DFT results

We ran DFT (r2SCAN) on TlNO<sub>2</sub> [P3<sub>1</sub>21] and found that its largest component of the Pockels tensor is 3.43 pm/V, its max. electro-optic FOM (n³r) is 28.6 pm/V and its highest n³r normalized by the relative permittivity in the field direction is 1.51 pm/V.